DFT results

TaLu3O7 in C2221 by r2SCAN meta-GGA -> hole effective mass along a 1.2 m₀, mh* (∥ b) 2.5 m₀, effective mass of holes in the c direction 3.2 m₀
FeCu2SiSe4 in I-42m by r2SCAN meta-GGA -> hole eff. mass (ab plane) 1.8 m₀, effective mass of holes in the c direction 1.6 m₀
CuNaRb4O2Se in P4/mmm by r2SCAN+rVV10 -> hole eff. mass (ab plane) 3.0 m₀
InMnFrF6 in Imma by r2SCAN+U -> hole effective mass along a 15 m₀
Rb3Np3ZrSe8 in R-3m by r2SCAN+rVV10 -> hole eff. mass (ab plane) 0.83 m₀
Eu2NbVO6 in P21/c by r2SCAN+U -> m* of holes at 17° from the normal to (100) 32 m₀, hole band mass in a direction inclined at 17° to [001] 36 m₀
manganese(III) phosphate in P-1 by r2SCAN+U -> m* of holes at 23° from the normal to (100) 2.8 m₀, hole effective mass at 17° from [1−11] 4.3 m₀, hole effective mass at 20° from [111] 9.0 m₀
Sr2AlPaO6 in P21/c by r2SCAN meta-GGA -> effective mass of holes at 12° to the a-axis 9.4 m₀, mh* (∥ b) 9.9 m₀, effective hole mass along a direction tilted 12° from the normal to the a–b plane 12 m₀
SrB2O(OH)6·2H2O in P-1 by r2SCAN+rVV10 -> m* of holes at 11° from the normal to (100) 12 m₀, hole band mass in a direction inclined at 10° to [001] 19 m₀, hole effective mass mh* at 7° from the b* axis 33 m₀
YKRb2Br6 in P21/c by r2SCAN+rVV10 -> effective hole mass along a direction tilted 4° from the normal to the a–b plane 11 m₀, mh* (∥ b) 22 m₀, effective mass of holes at 4° to the a-axis 28 m₀
C14H10ClN3S in P-1 by r2SCAN+rVV10 -> effective mass of holes at 22° to the a-axis 9.7 m₀, hole effective mass at 11° from [110] 40 m₀
CsNpCl6 in R-3m by r2SCAN+rVV10 -> hole eff. mass (ab plane) 40 m₀, effective mass of holes in the c direction 32 m₀